Simulation summary

## Ca$_3$GeO (Pnma)
r2SCAN meta-GGA results
one-dimensional rms displacement of Ca atoms at 298 K: 0.108 Å
one-dimensional rms displacement of Ge atoms at 298 K: 0.095 Å
one-dimensional rms displacement of O atoms at 298 K: 0.081 Å

## AlSe (P-6m2)
r2SCAN+rVV10 results
one-dimensional rms displacement of Al atoms at 298 K: 0.116 Å
one-dimensional rms displacement of Se atoms at 298 K: 0.114 Å

## Sc$_5$La$_3$O$_{12}$ (Ia-3d)
r2SCAN meta-GGA results
one-dimensional rms displacement of La atoms at 298 K: 0.071 Å
one-dimensional rms displacement of Sc atoms at 298 K: 0.069 Å
one-dimensional rms displacement of O atoms at 298 K: 0.084 Å

## Ir$_2$BaO$_6$ (R3)
r2SCAN meta-GGA results
one-dimensional rms displacement of Ba atoms at 298 K: 0.103 Å
one-dimensional rms displacement of Ir atoms at 298 K: 0.060 Å
one-dimensional rms displacement of O atoms at 298 K: 0.083 Å

## Pb$_2$O$_3$ (P2$_1$/c)
r2SCAN meta-GGA results
one-dimensional rms displacement of Pb atoms at 298 K: 0.090 Å
one-dimensional rms displacement of O atoms at 298 K: 0.106 Å

## Zr$_2$HfBa$_3$O$_9$ (P-3m1)
r2SCAN meta-GGA results
one-dimensional rms displacement of Ba atoms at 298 K: 0.084 Å
one-dimensional rms displacement of Hf atoms at 298 K: 0.053 Å
one-dimensional rms displacement of Zr atoms at 298 K: 0.055 Å
one-dimensional rms displacement of O atoms at 298 K: 0.100 Å

## ScLaS$_3$ (Pnma)
r2SCAN meta-GGA results
one-dimensional rms displacement of La atoms at 298 K: 0.090 Å
one-dimensional rms displacement of Sc atoms at 298 K: 0.085 Å
one-dimensional rms displacement of S atoms at 298 K: 0.086 Å

## orthorhombic YMnO3 (Pnma)
r2SCAN+U results
one-dimensional rms displacement of Y atoms at 298 K: 0.068 Å
one-dimensional rms displacement of Mn atoms at 298 K: 0.063 Å
one-dimensional rms displacement of O atoms at 298 K: 0.076 Å